Calculated properties

compound	space group	system	functional	remark	result
Sm$_{2}$Co$_{17}$H$_{3}$	R$\bar{3}$m	-	r²SCAN	-	V/N 11.1 Å3/atom
BCBF (BaCa(BO$_{3}$)F)	Cm	-	r²SCAN	signs depend on the cell's orientation	23 component of the linear electro-optic tensor r 2.60 pm/V; 13 component of the linear electro-optic tensor r -1.39 pm/V; 51 component of the linear electro-optic tensor r -1.21 pm/V; 33 component of the linear electro-optic tensor r 0.65 pm/V; 31 component of the linear electro-optic tensor r 0.58 pm/V; 62 component of the linear electro-optic tensor r 0.57 pm/V
Zr$_{4}$RuCu$_{3}$	P4/mmm	-	r²SCAN	-	Ru NQCC (absolute value) 29.3 MHz; max. NQR freq. (Ru) 8.79 MHz
ZrNbPd$_{12}$Sb$_{2}$	I4/mmm	-	vdW-DF-cx	-	calculated band gap 0.00 eV
MgCu2-type CePt$_{2}$	-	-	r²SCAN0	in its own antiferromagnetic order	total magnetic moment per atom 0.00 Bohr magnetons per atom
SrAg$_{2}$PbBr$_{6}$	R$\bar{3}$	-	r²SCAN+rVV10	-	hull distance 52 meV/atom; cohesion energy 3.19 eV per atom; density 5.16 g/cm3; formation energy with SOC -1.135 eV per atom
Al$_{3}$PAs$_{2}$	Imm2	-	PET-OMat-S (machine-learned potential)	-	B$_{0}$ 72 GPa
SmYO$_{2}$(O$_{2}$)	Cm	-	r²SCAN	-	effective mass of electrons in the [10$\bar{1}$] direction 0.64 m0; b-axis electron effective mass 1.7 m0; effective mass of electrons in the [101] direction 9.7 m0
orthorhombic perovskite bismuth indate	Pna2$_{1}$	-	r²SCAN	-	bulk modulus divided by modulus of rigidity 2.18; v$_{l}$ 4.41 km/s; shear sound velocity 2.35 km/s; average acoustic velocity 2.63 km/s; Debye temperature T$_{D}$ 323 K; κ$_{L}$,min 0.87 W/(m K)
layered antiperovskite Li$_{7}$O$_{2}$Br$_{3}$	-	-	r²SCAN	-	minimum Li–O interatomic distance 1.89 Å; minimum Li–Br interatomic distance 2.78 Å
ZnGeSb$_{2}$ (1 0 0)	Pna2$_{1}$	-	r²SCAN+rVV10	-	surface formation energy 0.62 J/m^2
Rb$_{2}$PaOs$_{3}$O$_{12}$	C2	-	HSE06	-	calculated smallest direct band-gap energy E$_{g}$,dir 0.66 eV
BaSrAl$_{4}$S$_{4}$Se$_{4}$	C222	-	PBEsol	-	calculated band gap 3.32 eV
CaMgSn	Pnma	electron carriers	r²SCAN + spin-orbit coupling	The undoped crystal's own electrons and holes change the coefficient by 10 μV/K or more up to 10²⁰ per cm³ at 300 K, up to 10²⁰ at 600 K and up to 10²⁰ at 900 K, and the second set's often at heavier doping and lower temperature too. Those values hang on the overlap, and on giving electrons and holes the same relaxation time. r2SCAN can close a real gap. HSE06 gives these bands no gap	Seebeck coefficient α for a doping density of 1e+18/cm³ at 300 K -35 μV/K; Seebeck coefficient α for a doping density of 1e+19/cm³ at 300 K -40 μV/K; Seebeck coefficient α for a doping density of 1e+20/cm³ at 300 K -69 μV/K; Seebeck coefficient α for a doping density of 1e+21/cm³ at 300 K -48 μV/K
Ti$_{2}$Ni$_{9}$Zn	P4/mmm	-	r²SCAN	-	unscreened Drude ħω_p 2.62 eV; minimum unscreened plasma energy over polarizations 2.27 eV; lowest bulk plasmon energy 12.60 eV; plasmonic FOM (−Re ε/Im ε) at 633 nm 0.19; solar absorptance α$_{s}$ (opaque) 35 %; T$_{lum}$ (film thickness 10 nm) 12 %
NbCoSn half-Heusler	-	-	r²SCAN + spin-orbit coupling	The undoped crystal's own electrons and holes change the coefficient by 10 μV/K or more up to 10¹⁹ per cm³ at 900 K, and the second set's often at heavier doping and lower temperature too. Those values hang on the gap, and on giving electrons and holes the same relaxation time. HSE06 gives these bands a gap of 1.41 eV	Seebeck coefficient at zero doping and 600 K with 1/τ(E) ∝ DOS(E) -433 μV/K; Seebeck coefficient at zero doping and 900 K with 1/τ(E) ∝ DOS(E) -339 μV/K
BaNbCuAs$_{2}$	I$\bar{4}$m2	-	r²SCAN	-	phonon-limited basal-plane resistivity at 300 K 73.15 μΩ-cm; ρ$_{c}$ (phonon-limited, 300 K) 283.5 μΩ-cm; electron-phonon coupling constant λ 0.869; average distance an electron travels between collisions at 300 K 2.483 nm
ThCr2Si2-type LaNi$_{2}$As$_{2}$	-	-	r²SCAN	-	heat of formation -0.90 eV per atom
cobalt monosilicide in contact with c-BN(110)	-	-	r²SCAN with HSE06 band edges	this method failed its lab check	n-type barrier height 2.76 eV; p-type barrier height 3.02 eV
ordered MgTe$_{0.75}$Se$_{0.25}$	R3m	electron carriers	HSE06 + spin-orbit coupling	-	(PF/τ)_max (900 K, abs(S) ≥ 100 μV/K) 8.9 ×10¹⁰ W/(m K² s)
Na$_{2}$PrErTe$_{4}$	P2/m	-	r²SCAN+rVV10 shifted to the HSE06 gap	-	refractive index n (λ → ∞) 2.64; high-frequency dielectric constant 6.98; n(589 nm) 3.02; long-wavelength Δn 0.184; optical anisotropy Δn (589 nm) 0.346; energy at which direct absorption first reaches 1 per micrometre 2.55 eV
Fe$_{2}$Zn$_{2}$Ge	P$\bar{3}$m1	-	HSE06	-	V/N 15.5 Å3/atom
Ba$_{2}$AgIn$_{3}$Al$_{4}$	P$\bar{4}$m2	-	r²SCAN	-	average Bader volume per Ba atom 27.8 Å3; average Bader volume per Ag atom 27.8 Å3; average Bader volume per In atom 32.0 Å3; average Bader volume per Al atom 19.6 Å3
LiAlP2S6	P-31c	(0001) surface	r²SCAN+rVV10	-	surface IP 6.75 eV